Computed values

non-crystalline (Zr$_{0.83}$Si$_{0.17}$)O$_2$ was studied in r2SCAN+rVV10 (remark: a learned potential made the glass), where its optical relative permittivity ε$_{opt}$ equals 4.34 and its ε$_s$ equals 20.9. Within HSE06, monoclinic C$_5$HBrClN$_3$S (space group P2$_1$/c) is found to have a calculated energy band gap of 2.83 eV. monoclinic Pd$_8$BBi$_2$ (space group C2/m) was studied in r²SCAN, where its Pd 4d orbital occupancy per atom equals 9.3, its barycentre of the filled part of the Pd 4d band referenced to the Fermi energy equals -2.78 eV, its B 2p orbital occupancy per atom equals 2.3, its barycentre of the filled part of the B 2p band referenced to the Fermi energy equals -4.92 eV, its Bi 6s orbital occupancy per atom equals 1.7 and its barycentre of the filled part of the Bi 6s band referenced to the Fermi energy equals -11.21 eV. CaCO3·6H2O (space group C2/c) was studied in r2SCAN+rVV10, where its C44 equals 11.0 GPa, its C55 equals 9.8 GPa, its C66 equals 19.0 GPa, its C15 equals -2.6 GPa, its C25 equals -0.9 GPa and its C35 equals -9.7 GPa. An O atom occupying a F lattice site in orthorhombic K$_3$H$_2$F (space group Immm) (substitution level 1/5) was studied in PBEsol+D3(BJ) (remark: doubtful: it includes the strain energy of another functional's geometry), where its substitution energy E$_{sub}$ equals 4.25 eV. Within r2SCAN+rVV10, the 121Sb Mössbauer resonance in monoclinic Ba$_6$Bi$_2$SbAs (space group P2$_1$/c) is found to have a Sb Mössbauer isomer shift with respect to InSb of 0.99 mm/s, a Sb Mössbauer quadrupole coupling constant e²qQ of -3.35 mm/s, a V$_{zz}$(Sb) of 7.64 ×10²¹ V/m² and an EFG asymmetry parameter η at the Sb site of 0.37. Within PBEsol, monoclinic neptunium disilicide (space group C2/c) ((010) in-plane biaxial strain of +3%, no out-of-plane cell relaxation) is found to have an average nearest-neighbor distance of 2.539 Å, a shortest bond length from Np to its first coordination sphere of 2.979 Å and a maximum distance from Np to its first-shell neighbors of 3.132 Å. tetragonal AgGa$_3$As$_2$S$_2$ (space group P$\bar{4}$m2) (same cell size and shape as AgGa$_3$As$_2$Se$_2$) was studied in optB88-vdW, where its min. optical phonon freq. at Γ (imag. as negative) equals -94.59 cm^-1.